Simulation summary

formula	symmetry	theory	result
PdTi5Zn2	No. 139	r2SCAN meta-GGA	main component Vzz of the EFG tensor at Pd -3.87 ×10²¹ V/m²; EFG asymmetry parameter η at the Pd site 0.00; magnitude of e²qQ/h at the Pd site 61.8 MHz; highest nuclear quadrupole resonance frequency of palladium 18.6 MHz; main component Vzz of the EFG tensor at Zn -4.93 ×10²¹ V/m²; EFG asymmetry parameter η at the Zn site 0.00
BF2H2N	No. 36	r2SCAN+rVV10	main component Vzz of the EFG tensor at F 14.7 ×10²¹ V/m²; EFG asymmetry parameter η at the F site 0.07
FeMnTiV	No. 99	r2SCAN meta-GGA	main component Vzz of the EFG tensor at Fe -0.51 ×10²¹ V/m²; EFG asymmetry parameter η at the Fe site 0.00
Mn3Nb2Ni	No. 194	r2SCAN meta-GGA	main component Vzz of the EFG tensor at Nb -1.27 ×10²¹ V/m²; EFG asymmetry parameter η at the Nb site 0.04; magnitude of e²qQ/h at the Nb site 9.83 MHz; highest nuclear quadrupole resonance frequency of niobium 1.64 MHz; main component Vzz of the EFG tensor at Mn -1.07 ×10²¹ V/m²; EFG asymmetry parameter η at the Mn site 0.86